Simulation summary

[r²SCAN] Li2MnOSe (Imma): largest atomic moment = 3.78 μB, magnetisation = 0.00 T, lead of parallel spins over the best other order = -215.9 meV per magnetic atom
[r²SCAN] Mn2Cr4Te7S (R3m): largest atomic moment = 4.22 μB, magnetisation = 0.70 T, size of the spin polarisation at Fermi level = 100 %, lead of parallel spins over the best other order = 11.8 meV per magnetic atom
[r²SCAN] FeGa3O6 (Cm): largest atomic moment = 3.60 μB, lead of parallel spins over the best other order = -216.6 meV per magnetic atom
[GGA-PBE] Cs2MnF6 (Fm-3m): largest atomic moment = 2.39 μB, magnetisation = 0.18 T, lead of parallel spins over the best other order = 0.0 meV per magnetic atom
[r²SCAN] VAlB4 (P6/mmm): largest atomic moment = 0.66 μB, magnetisation = 0.00 T, size of the spin polarisation at Fermi level = 0.0 %, lead of parallel spins over the best other order = -19.8 meV per magnetic atom
[r2SCAN+rVV10] KRuO3 (R-3): largest atomic moment = 1.58 μB, magnetisation = 0.49 T
[r²SCAN] SrMnHf2O6 (Pmc21): largest atomic moment = 4.05 μB, magnetisation = 0.00 T, lead of parallel spins over the best other order = -14 meV per magnetic atom
[r2SCAN+U] NaFe4VO8 (C2/m): largest atomic moment = 3.95 μB, magnetisation = 0.15 T, lead of parallel spins over the best other order = -217 meV per magnetic atom
[r2SCAN+rVV10] Cs4RaNp3O12 (Amm2): largest atomic moment = 0.95 μB, magnetisation = 0.00 T, lead of parallel spins over the best other order = -13 meV per magnetic atom
[r2SCAN+U] Co7O8 (I-4m2): largest atomic moment = 2.70 μB, magnetisation = 0.00 T, lead of parallel spins over the best other order = -114.8 meV per magnetic atom
[r²SCAN] MgTi2O4 (R3m): largest atomic moment = 0.63 μB, magnetisation = 0.00 T, size of the spin polarisation at Fermi level = 0.0 %, lead of parallel spins over the best other order = -11 meV per magnetic atom
[r²SCAN] Heusler Fe2VSi: largest atomic moment = 1.45 μB, magnetisation = 0.00 T, size of the spin polarisation at Fermi level = 0.0 %, lead of parallel spins over the best other order = -98 meV per magnetic atom
[r²SCAN] CeAu2Cd (Fm-3m): largest atomic moment = 0.98 μB, magnetisation = 0.15 T, size of the spin polarisation at Fermi level = 16 %, lead of parallel spins over the best other order = 0.0 meV per magnetic atom
[r²SCAN] NaCrVF6 (R3): largest atomic moment = 2.32 μB, magnetisation = 0.00 T, lead of parallel spins over the best other order = -11 meV per magnetic atom
[r²SCAN] LiTi4CuAs2 (I4/mcm) (remark: the magnetic order is undecided): largest atomic moment = 0.69 μB, magnetisation = 0.00 T, size of the spin polarisation at Fermi level = 0.0 %, lead of parallel spins over the best other order = -3 meV per magnetic atom
[r²SCAN] V4FeGe3 (I4/mcm): largest atomic moment = 2.79 μB, magnetisation = 0.30 T, size of the spin polarisation at Fermi level = 26 %, lead of parallel spins over the best other order = -35 meV per magnetic atom
[r2SCAN+rVV10] Tl2MnTeO6 (P-31c): largest atomic moment = 2.49 μB, magnetisation = 0.00 T, lead of parallel spins over the best other order = -5 meV per magnetic atom
[r²SCAN] LiNiF3 (Pnma): largest atomic moment = 1.70 μB, magnetisation = 0.00 T, lead of parallel spins over the best other order = -32.4 meV per magnetic atom
[r2SCAN+rVV10] Cu2ReCl6 (R-3): largest atomic moment = 1.70 μB, magnetisation = 0.00 T, lead of parallel spins over the best other order = -25 meV per magnetic atom
[r2SCAN+U] Mn3Al8O18 (P-1) (remark: the magnetic order is undecided): largest atomic moment = 2.62 μB, magnetisation = 0.40 T
[r²SCAN] DyMoO4 (I41/a) (remark: 4f moments left out; the magnetic order is undecided): largest atomic moment = 0.45 μB, magnetisation = 0.16 T, lead of parallel spins over the best other order = -2 meV per magnetic atom
[r²SCAN] Ba2Mn2CuAlAs4 (P-4m2): largest atomic moment = 3.89 μB, magnetisation = 0.00 T, lead of parallel spins over the best other order = -467 meV per magnetic atom
[r²SCAN] EuOI (P4/nmm) (remark: the magnetic order is undecided): largest atomic moment = 6.05 μB, magnetisation = 0.90 T, size of the spin polarisation at Fermi level = 98 %, lead of parallel spins over the best other order = 1 meV per magnetic atom
[r²SCAN] Fe5Al3O12 (Pc): largest atomic moment = 3.78 μB, magnetisation = 0.00 T, lead of parallel spins over the best other order = -145 meV per magnetic atom
[r2SCAN+U] TlMnCl3 (Pnma) (remark: the magnetic order is undecided): largest atomic moment = 4.45 μB, magnetisation = 0.00 T, lead of parallel spins over the best other order = 0.0 meV per magnetic atom; vs experiment: TlMnCl3 (phase not stated): ordered moment 4.7 μB (for Mn, 77 K)
[r2SCAN+rVV10] Cs4CoNiP4 (C2/m): largest atomic moment = 1.07 μB, magnetisation = 0.00 T, lead of parallel spins over the best other order = -19 meV per magnetic atom
[r2SCAN+U] K2VCl6 (I4/mmm) (remark: the magnetic order is undecided): largest atomic moment = 0.97 μB, magnetisation = 0.05 T, lead of parallel spins over the best other order = 0.0 meV per magnetic atom
[GGA-PBE] Ce2MoTcSi2 (P-4m2): largest atomic moment = 0.13 μB, magnetisation = 0.03 T, size of the spin polarisation at Fermi level = 13 %, lead of parallel spins over the best other order = 0.0 meV per magnetic atom
[r²SCAN] Mg2Cr5S7 (Cm): largest atomic moment = 3.45 μB, magnetisation = 0.00 T, size of the spin polarisation at Fermi level = 0.0 %, lead of parallel spins over the best other order = -27 meV per magnetic atom
[r2SCAN+U+rVV10] VO (Cmcm): largest atomic moment = 2.10 μB, magnetisation = 0.00 T, lead of parallel spins over the best other order = -528 meV per magnetic atom
[GGA-PBE] Ru2VGe (Fm-3m): largest atomic moment = 0.97 μB, magnetisation = 0.21 T, size of the spin polarisation at Fermi level = 99 %, lead of parallel spins over the best other order = 1 meV per magnetic atom
[r2SCAN+U] NiVCl6 (P312): largest atomic moment = 1.66 μB, magnetisation = 0.00 T, lead of parallel spins over the best other order = -8 meV per magnetic atom